Computed values

When NdNi2Si2 [I4/mmm, #139] is calculated with r²SCAN, the K0 is 136 GPa. When TaMoN [P3m1, #156] is calculated with r²SCAN, the K0 is 285 GPa. We ran PET-MAD-S 1.6 (machine-learned potential) on GaScAl2N4 [R-3m, #166] and found that its K0 is 240 GPa. We ran PBEsol on WNb [Pm-3m, #221] and found that its K0 is 252 GPa. We ran PBEsol on SrAlSiH [P3m1, #156] (-1.5% isotropic strain within the (0001) plane) and found that its K0 is 61 GPa. We ran r²SCAN on gamma-Na2UF6 and found that its K0 is 52 GPa. We ran MACE-MPA-0 (machine-learned potential) on WGeSi [I4mm, #107] and found that its K0 is 214 GPa. We ran PET-OMAD-S (machine-learned potential) on bcc Ba and found that its K0 is 7 GPa. Measurements on it find a bulk modulus of 9.81 GPa.